DFT results

Compound  Space group  System  Functional  Remark  Result
CaLaAgSe3  P21/m  -  TASK  -  hole mass (harmonic mean over directions) 0.867 m_e
In3GaPAs3  P3m1  -  PBE0  -  theoretical band gap 1.2 eV
InAl₃As₂Sb₂  R3m  pressure: 3 GPa  HSE06  without LO-TO splitting  top optical phonon 387 cm-1
Pd7AuGe2  I4/mmm  -  r²SCAN  -  reflectance (450 nm) 50 %; reflectance (550 nm) 52 %; reflectance (633 nm) 58 %; reflectance (650 nm) 60 %
Li3Cr2TiS6  C2/m  -  r²SCAN  -  electron mass (at 23° from [101]) 1.3 m_e; electron mass (along b) 1.4 m_e; electron mass (at 18° from [10−1]) 3.5 m_e
RuAgZn  P4/nmm  -  r²SCAN  -  theoretical band gap 0.0 eV
Tl₂CuMnCl₆  I4/m  -  r2SCAN+U  -  hole mass (in the ab plane) 2.2 m_e; hole mass (along c) 0.41 m_e
the interface of NiSi2(111) on Si(111), type A  -  -  HSE06  an idealized interface; the same calculation in r2SCAN failed its lab check  electron barrier 0.71 eV; hole barrier 0.44 eV
BeNiO3  P63/mmc  temperature: 600, bands: hse06, doping: 21  Boltzmann transport at a constant relaxation time (r2SCAN's bands fitted to HSE06's, with spin-orbit coupling)  -  Seebeck coefficient with 10²¹ holes per cm³ at 600 K from the bands alone 194 μV/K; conductivity mass with 10²¹ holes per cm³ at 600 K 3.26 mₑ; complexity factor with 10²¹ holes per cm³ at 600 K 1.6; peak power factor with holes at 600 K for 10 fs 32.3 μW/(cm K²); peak power factor with holes at 600 K for 10 fs along the best axis 47.0 μW/(cm K²); ratio of the best axis's peak power factor with holes at 600 K to the worst axis's at that doping 15.3
Ba3Sr2Sb3  P63/mcm  -  r2SCAN+rVV10  -  electron density of states mass 0.41 m_e; effective density of conduction states at 300 K 6.6e+18 per cm³; distance to the next conduction band of its spin 0.00 eV; hole mass 1.9 m_e; hole density of states mass 2.7 m_e
CaAg₂S₂  P3̄m1  -  HSE06  -  electronic permittivity 5.97; refractive index 2.44; birefringence 0.074; reflectance below the gap 0.176; electronic polarisability 15.4 Å³ per formula unit
Sr₃NiRu₂O₉  P3̄m1  -  r2SCAN+U  -  nearest neighbours (Ru–O) 1.90 Å; nearest neighbours (Ni–O) 2.02 Å; nearest neighbours (Sr–O) 2.75 Å